Simulation summary

[PBEsol] Mn2PtNi5 (P4/mmm): unit cell volume (8 atoms) = 91.81 Å³
[MACE-MPA-0 (machine-learned potential)] SrCaCd4Sb4 (C2/m): unit cell volume = 611.4 Å³, number of formula units Z = 2
[HSE06] Sc₃RhZn₂ (P4/mmm): conventional cell volume (Z = 1) = 108.3 Å³
[LDA] Ga₃NAs₂ (P3m1): volume of the conventional unit cell = 109.5 Å³, number of atoms in the cell = 6, volume per atom = 18.25 Å³
[r2SCAN] HgZn₃Se₄ (R3m): conventional cell volume (hexagonal axes) = 583.2 Å³, number of formula units Z = 3
[r2SCAN] stephanite (Ag₅SbS₄): unit cell volume (Z = 4) = 850.4 Å³
[r2SCAN+SOC] Mo₂Ge (I4/mmm): volume of the conventional unit cell = 90.59 Å³, number of formula units Z = 2
[r2SCAN] Na2ZnF4 (I4/mmm): unit cell volume = 183.5 Å³, number of atoms in the cell = 14